BeCo2B2 in Cmmm / DFT-r2SCAN / total magnetic moment per formula unit: 0.00 Bohr magnetons
BaMgSn2Se6 in I4/mcm / DFT-r2SCAN / total magnetic moment per formula unit: 0.00 Bohr magnetons
PdK2Br3F in Amm2 / r2SCAN+rVV10 / total magnetic moment per formula unit: 0.00 Bohr magnetons
Co12Li2As3P4 in P-6 / DFT-PBE (remark: another spin order may be lower) / total magnetic moment per formula unit: 3.76 Bohr magnetons
VZr2HfTe8 in P3m1 / LAK (remark: another spin order may be lower) / total magnetic moment per formula unit: 1.38 Bohr magnetons
Al8Fe4Ce in I4/mmm / DFT-r2SCAN / total magnetic moment per formula unit: 0.29 Bohr magnetons
HfTa2Fe in P4/mmm / DFT-PBE (remark: another spin order may be lower) / total magnetic moment per formula unit: 0.55 Bohr magnetons
VGaO3 in P63/mmc / r2SCAN+U (remark: the magnetic order is undecided) / total magnetic moment per formula unit: 2.0 Bohr magnetons
Pd7Pt3Fe2 in C2/m / DFT-r2SCAN (remark: another spin order may be lower) / total magnetic moment per formula unit: 9.82 Bohr magnetons
RhFe2Mn in I4/mmm / DFT-PBEsol (remark: doubtful; another spin order may be lower) / total magnetic moment per formula unit: 2.01 Bohr magnetons
Ir3Rh2Sr2B4 in F222 / DFT-r2SCAN / total magnetic moment per formula unit: 0.00 Bohr magnetons
Sn4Au4Zr3 in I-42m / DFT-r2SCAN / total magnetic moment per formula unit: 0.00 Bohr magnetons
Rb4K2Fe2O5 in C2/m / DFT-r2SCAN / total magnetic moment per formula unit: 0.00 Bohr magnetons
Ga2ZnCo in P-421m / DFT-PBE / total magnetic moment per formula unit: 0.00 Bohr magnetons
AlGaRu in P4/nmm / r2SCAN+rVV10 / total magnetic moment per formula unit: 0.00 Bohr magnetons
B2 PdMn in Pm-3m / LDA (VWN) / total magnetic moment per formula unit: 0.00 Bohr magnetons